Calculated properties

r2SCAN run on Ni6GaTe2 (I4mm) finished: C_abs/V of a small sphere in water (400–700 nm) = 24 μm²/μm³, C_abs/V of a small sphere in water (700–1350 nm) = 4.2 μm²/μm³
r2SCAN run on In1 Pt4 Sn3 Y2 (P-4m2) finished: C_abs/V of a small sphere in water (400–700 nm) = 21 μm²/μm³, C_abs/V of a small sphere in water (700–1350 nm) = 7.6 μm²/μm³
r2SCAN run on BaZn2SnSi (I4mm) finished: C_abs/V of a small sphere in water (400–700 nm) = 11 μm²/μm³, C_abs/V of a small sphere in water (700–1350 nm) = 5.1 μm²/μm³
r2SCAN run on Tm2Au2In (P4/mbm) finished: C_abs/V of a small sphere in water (400–700 nm) = 21 μm²/μm³, C_abs/V of a small sphere in water (700–1350 nm) = 4.2 μm²/μm³
r2SCAN run on Cu1 Pt2 (Cmcm) finished: C_abs/V of a small sphere in water (400–700 nm) = 13 μm²/μm³, C_abs/V of a small sphere in water (700–1350 nm) = 2.6 μm²/μm³
r2SCAN run on Cu2 Na1 Sb2 Y1 (P-3m1) finished: C_abs/V of a small sphere in water (400–700 nm) = 13 μm²/μm³, C_abs/V of a small sphere in water (700–1350 nm) = 2.7 μm²/μm³
r2SCAN run on Nd1 Ni2 P2 (I4/mmm) finished: C_abs/V of a small sphere in water (400–700 nm) = 18 μm²/μm³, C_abs/V of a small sphere in water (700–1350 nm) = 6.1 μm²/μm³
r2SCAN run on Cr1 Si1 (P4/nmm) finished: C_abs/V of a small sphere in water (400–700 nm) = 11 μm²/μm³, C_abs/V of a small sphere in water (700–1350 nm) = 4.1 μm²/μm³
r2SCAN run on B1 Pd3 Pt1 (Immm) finished: C_abs/V of a small sphere in water (400–700 nm) = 21 μm²/μm³, C_abs/V of a small sphere in water (700–1350 nm) = 4.6 μm²/μm³
r2SCAN run on Ag5 Ga2 Mg4 (P2/m) finished: C_abs/V of a small sphere in water (400–700 nm) = 9.8 μm²/μm³, C_abs/V of a small sphere in water (700–1350 nm) = 2.8 μm²/μm³
r2SCAN run on Au5 Ga1 Zn6 (Cmmm) finished: C_abs/V of a small sphere in water (400–700 nm) = 10 μm²/μm³, C_abs/V of a small sphere in water (700–1350 nm) = 2.1 μm²/μm³
r2SCAN run on ordered Sc2Sn0.5Ge0.5C (P-6m2) finished: C_abs/V of a small sphere in water (400–700 nm) = 19 μm²/μm³, C_abs/V of a small sphere in water (700–1350 nm) = 5.2 μm²/μm³
r2SCAN run on Ta2Ni2Ir (P4/mbm) finished: C_abs/V of a small sphere in water (400–700 nm) = 8.0 μm²/μm³, C_abs/V of a small sphere in water (700–1350 nm) = 3.6 μm²/μm³
r²SCAN+rVV10 run on Ag2 Ca5 N2 (C2/m) finished: C_abs/V of a small sphere in water (400–700 nm) = 33 μm²/μm³, C_abs/V of a small sphere in water (700–1350 nm) = 9.7 μm²/μm³
r2SCAN run on Y2Ru5SnB2 (P4/mbm) finished: C_abs/V of a small sphere in water (400–700 nm) = 13 μm²/μm³, C_abs/V of a small sphere in water (700–1350 nm) = 7.3 μm²/μm³
r2SCAN run on Au1 Ru1 Y2 (P4/mmm) finished: C_abs/V of a small sphere in water (400–700 nm) = 22 μm²/μm³, C_abs/V of a small sphere in water (700–1350 nm) = 5.5 μm²/μm³
r²SCAN+U run on Cr2 Cu1 O8 W1 (Cmmm) finished: C_abs/V of a small sphere in water (400–700 nm) = 6.5 μm²/μm³, C_abs/V of a small sphere in water (700–1350 nm) = 7.5 μm²/μm³
r2SCAN run on Ba2PdAg2 (C2/m) finished: C_abs/V of a small sphere in water (400–700 nm) = 27 μm²/μm³, C_abs/V of a small sphere in water (700–1350 nm) = 9.1 μm²/μm³
r2SCAN run on La2Ni4AgSb3 (P-4m2) finished: C_abs/V of a small sphere in water (400–700 nm) = 19 μm²/μm³, C_abs/V of a small sphere in water (700–1350 nm) = 7.2 μm²/μm³
r2SCAN run on Ag2 Au2 Zn3 (C2/m) finished: C_abs/V of a small sphere in water (400–700 nm) = 16 μm²/μm³, C_abs/V of a small sphere in water (700–1350 nm) = 1.8 μm²/μm³
r2SCAN run on Al2 Ca1 La4 (R-3m) finished: C_abs/V of a small sphere in water (400–700 nm) = 18 μm²/μm³, C_abs/V of a small sphere in water (700–1350 nm) = 4.7 μm²/μm³
r2SCAN run on Au4 Ge1 (Cmmm) finished: C_abs/V of a small sphere in water (400–700 nm) = 25 μm²/μm³, C_abs/V of a small sphere in water (700–1350 nm) = 2.9 μm²/μm³
r2SCAN run on C15 NaPt2 finished: C_abs/V of a small sphere in water (400–700 nm) = 16 μm²/μm³, C_abs/V of a small sphere in water (700–1350 nm) = 3.6 μm²/μm³
r2SCAN run on Ba1 In6 Pd1 (P4/mmm) finished: C_abs/V of a small sphere in water (400–700 nm) = 13 μm²/μm³, C_abs/V of a small sphere in water (700–1350 nm) = 5.7 μm²/μm³